Computed values

Compound	Space group	Theory	Result
La-Rh-Au compound La₂Rh₂Au	P4/mbm	DFT-r2SCAN	mean Bader charge (La) 1.42 e; mean Bader charge (Rh) -0.96 e; mean Bader charge (Au) -0.91 e
KCrGeS₃	P2₁/m	r²SCAN shifted to the HSE06 gap	refractive index at long wavelengths 2.71; electronic permittivity 7.32; refractive index at 589 nm 3.06; birefringence at long wavelengths 0.606; birefringence at 589 nm 0.817; onset of direct absorption at 1 per μm 1.66 eV